First-principles data

In₃BN₄ [Pm, monoclinic] was studied in PET-OMat-S (machine-learned potential), where its conventional cell volume equals 106.2 Å³ and its number of formula units Z equals 1.
Within SevenNet-0 (machine-learned potential), Mo₂IrZn [P4/mmm, tetragonal] is found to have a conventional cell volume (4 atoms) of 59.47 Å³ and a volume per atom of 14.87 Å³.
MgAl₂O₄ [Pnma, orthorhombic] was studied in PBE, where its conventional cell volume (Z = 4) equals 260.2 Å³ and its volume per atom equals 9.292 Å³.
Within r²SCAN, Th₂Co₃Au [P6̄m2, hexagonal] is found to have a conventional cell volume of 120.7 Å³, a number of atoms in the cell of 6 and a volume per atom of 20.11 Å³.
SrIr₂P₂ [P3₂21, trigonal] was studied in r²SCAN+rVV10, where its conventional cell volume equals 276.2 Å³, its number of atoms in the cell equals 15 and its volume per atom equals 18.41 Å³.
Within PBE, NaGdTiO₄ [P4/nmm, tetragonal] is found to have a conventional cell volume of 180.0 Å³ and a number of formula units Z of 2.
RbWF₆ [P4₂/mcm, tetragonal] was studied in PBE, where its conventional cell volume (16 atoms) equals 315.7 Å³ and its volume per atom equals 19.73 Å³.
ScAlPAs [R3m] was studied in HSE06, where its conventional cell volume (hexagonal axes, Z = 6) equals 586.8 Å³ and its volume per atom equals 24.45 Å³.